| crystal | space group | functional | result |
|---|---|---|---|
| Cs2AgCuTe2 | Amm2 | HSE12s | unit-cell volume 439.9 Å³; number of formula units Z 2; volume per atom 36.66 Å³ |
| KScRu2O6 | I-42m | SevenNet-l3i5 (machine-learned potential) | unit cell volume 234.3 Å³; number of formula units Z 2 |
| Na5AsO4Te | P4/nmm | GGA-PBEsol | unit cell volume 441.2 Å³; number of atoms in the cell 22 |
| molybdenum trichloride (MoCl3) | R-3c | r²SCAN+U+rVV10 | unit cell volume (hexagonal axes) 540.5 Å³; number of formula units Z 6; volume per atom 22.52 Å³ |
| strontium tetraborate (SrB4O7) | Pmn21 | HSE06 hybrid DFT | unit cell volume (24 atoms) 200.9 Å³ |
| CaRh2Sn2 | Fmmm | PET-MAD-S 1.6 (machine-learned potential) | unit cell volume 435.8 Å³; number of atoms in the cell 20 |
| K3Br2ClF6 | C2/m | HISS | unit cell volume (24 atoms) 570.3 Å³ |
| NaCl-type mercury sulfide | - | HSE06 hybrid DFT | unit-cell volume 167.1 Å³; number of formula units Z 4 |